At the r²SCAN level, bismuth tantalate (Pnc2) shows a conduction-band density-of-states effective mass of 3.3 m_e, a CB effective density of states at 300 K of 1.5e+20 cm⁻³, an energy separation to the next conduction band of 0.00 eV, an effective mass (holes) of 1.9 m_e, a mh* (DOS) of 4.5 m_e and an effective density of states for holes at T = 300 K of 2.4e+20 cm⁻³.
At the r²SCAN+rVV10 level, GaPSe4 (P-42c) shows a conduction-band density-of-states effective mass of 0.74 m_e, a CB effective density of states at 300 K of 1.6e+19 cm⁻³, an energy separation to the next conduction band of 0.87 eV, an effective mass (holes) of 1.2 m_e, a mh* (DOS) of 1.1 m_e and an effective density of states for holes at T = 300 K of 2.7e+19 cm⁻³.
At the r²SCAN level, RbBeVO4 (Pna21) shows a conduction-band density-of-states effective mass of 4.2 m_e, a CB effective density of states at 300 K of 2.1e+20 cm⁻³, an energy separation to the next conduction band of 0.00 eV, an effective mass (holes) of 7.6 m_e, a mh* (DOS) of 15 m_e and an effective density of states for holes at T = 300 K of 1.4e+21 cm⁻³.
At the r²SCAN+U+rVV10 level, PbInVCl6 (P312) shows a conduction-band density-of-states effective mass of 5.5 m_e, a CB effective density of states at 300 K of 3.3e+20 cm⁻³, a gap to the next-higher conduction band in the same spin channel of 1.20 eV, an absolute energy difference between the majority- and minority-spin conduction band edges of 1.28 eV, an effective mass (holes) of 1.8 m_e and a mh* (DOS) of 2.9 m_e.
According to r²SCAN, Ca6PdO8 (Fm-3m) has a conduction-band density-of-states effective mass of 2.0 m_e, a CB effective density of states at 300 K of 7e+19 cm⁻³, an energy separation to the next conduction band of 0.64 eV, an effective mass (holes) of 2.6 m_e, a mh* (DOS) of 10 m_e and an effective density of states for holes at T = 300 K of 8.2e+20 cm⁻³.
At the r²SCAN+U level, K6NiSi2O8 (P-1) shows a conduction-band density-of-states effective mass of 7.1 m_e, a CB effective density of states at 300 K of 4.7e+20 cm⁻³, an energy separation to the next conduction band of 0.77 eV, a mh* (DOS) of 27 m_e, an effective density of states for holes at T = 300 K of 3.4e+21 cm⁻³ and a splitting of the top two valence bands of 0.02 eV.
According to r²SCAN+rVV10, Cs3Ge2Br9 (P3m1) has a conduction-band density-of-states effective mass of 0.56 m_e, a CB effective density of states at 300 K of 1.1e+19 cm⁻³, an energy separation to the next conduction band of 2.82 eV, an effective mass (holes) of 1.3 m_e, a mh* (DOS) of 2.6 m_e and an effective density of states for holes at T = 300 K of 1e+20 cm⁻³.
According to r²SCAN+rVV10, Tl2USnS4 (P2/m) has a conduction-band density-of-states effective mass of 7.3 m_e, a CB effective density of states at 300 K of 4.9e+20 cm⁻³, a gap to the next-higher conduction band in the same spin channel of 0.00 eV, an effective mass (holes) of 2.0 m_e, a mh* (DOS) of 5.3 m_e and an effective density of states for holes at T = 300 K of 3.1e+20 cm⁻³.